With r2SCAN+rVV10, we obtain for Na<sub>3</sub>LiTl<sub>4</sub>Br<sub>8</sub> [No. 166] an electron effective mass m* of 0.52 m_0.

With r2SCAN+U, we obtain for AgCo(SeO<sub>3</sub>)<sub>2</sub> [No. 33] an electron effective mass m* of 1.00 m_0.

Calculations on C<sub>3</sub>H<sub>12</sub>Li<sub>2</sub>N<sub>6</sub>O<sub>7</sub>S [No. 15] with r2SCAN+rVV10 yield an electron effective mass m* of 1.90 m_0.

With r²SCAN, we obtain for monoclinic BaAgAuF₆ [C2] an electron effective mass m* of 4.10 m_0.

With r2SCAN+U, we obtain for KCrO2 [P63/mmc] an electron effective mass m* of 3.00 m_0.

With r2SCAN+rVV10, we obtain for Ag2CdGeCl6 [R3] an electron effective mass m* of 0.90 m_0.

With r2SCAN+rVV10, we obtain for ZnH<sub>2</sub>Cl<sub>2</sub> [No. 131] an electron effective mass m* of 0.71 m_0.

With r²SCAN, we obtain for SrBO<sub>3</sub> [No. 1] (remark: doubtful: two programs disagree under PBEsol) an electron effective mass m* of 0.88 m_0.

With r2SCAN+U+rVV10, we obtain for MnNbCl<sub>6</sub> [No. 15] an electron effective mass m* of 6.80 m_0.

With PBEsol, we obtain for ordered Ba<sub>0.75</sub>Ca<sub>0.25</sub>Te [No. 65] (remark: doubtful) an electron effective mass m* of 0.36 m_0.

With r²SCAN, we obtain for Sr<sub>3</sub>CaRhO<sub>6</sub> [No. 167] an electron effective mass m* of 6.10 m_0.

With PBEsol+D3(BJ), we obtain for LiCd<sub>2</sub>GaTe<sub>4</sub> [No. 121] an electron effective mass m* of 0.13 m_0.

With r²SCAN, we obtain for Rb2Ni2CoS4 [Fmmm] an electron effective mass m* of 1.40 m_0.

With r²SCAN, we obtain for Th<sub>3</sub>Am<sub>2</sub>O<sub>9</sub> [No. 119] an electron effective mass m* of 20.00 m_0.

With r²SCAN, we obtain for Mg<sub>4</sub>Sn<sub>3</sub>GeSb<sub>8</sub> [No. 1] (remark: doubtful) an electron effective mass m* of 0.09 m_0.

With r2SCAN+rVV10, we obtain for NbOI3 [C2] an electron effective mass m* of 4.70 m_0.

Calculations on HfZrRh<sub>2</sub>As<sub>2</sub> [No. 160] with WC yield an electron effective mass m* of 0.34 m_0.

With r2SCAN+rVV10, we obtain for BaMnSiSe<sub>4</sub> [No. 11] an electron effective mass m* of 1.00 m_0.

Calculations on TlPuVO6 [C2] with r²SCAN yield an electron effective mass m* of 20.00 m_0.

With PBEsol, we obtain for MgHg<sub>2</sub>ZnS<sub>4</sub> [No. 160] an electron effective mass m* of 0.08 m_0.

With AM05, we obtain for SrV<sub>2</sub>PdO<sub>8</sub> [No. 147] an electron effective mass m* of 2.57 m_0.

With r²SCAN, we obtain for Na<sub>2</sub>La(CO<sub>3</sub>)(PO<sub>4</sub>) [No. 11] an electron effective mass m* of 3.60 m_0.

With r²SCAN, we obtain for delafossite CuGaO2 [R-3m] an electron effective mass m* of 0.49 m_0.

Calculations on Dy3FeGaSe7 [P63] with r²SCAN yield an electron effective mass m* of 5.70 m_0.

Calculations on Sc<sub>2</sub>InYN<sub>4</sub> [No. 166] with LDA yield an electron effective mass m* of 0.38 m_0.

With GLLB-SC, we obtain for Pb<sub>3</sub>CdSSe<sub>3</sub> [No. 44] an electron effective mass m* of 0.46 m_0.

With r²SCAN, we obtain for NaCaMgInBr<sub>6</sub> [No. 146] an electron effective mass m* of 0.78 m_0.

Calculations on Mg<sub>2</sub>HgC<sub>3</sub>N<sub>6</sub> [No. 12] with r²SCAN (remark: doubtful) yield an electron effective mass m* of 1.08 m_0.

With r2SCAN+rVV10, we obtain for BaAsH [No. 11] an electron effective mass m* of 0.43 m_0.

Calculations on K<sub>3</sub>Tb<sub>2</sub>ScS<sub>6</sub> [No. 12] with r2SCAN+rVV10 yield an electron effective mass m* of 0.64 m_0.

Calculations on BaAlH<sub>5</sub> [No. 33] with r²SCAN yield an electron effective mass m* of 0.83 m_0.

Calculations on Be<sub>4</sub>Mg<sub>3</sub>Se<sub>2</sub>Te<sub>5</sub> [No. 160] with PBEsol (remark: doubtful) yield an electron effective mass m* of 0.22 m_0.